Simulation summary

r²SCAN run on RuN2 [Pnnm] (remark: without LO-TO splitting) finished: highest zone-center phonon frequency = 1019 cm⁻¹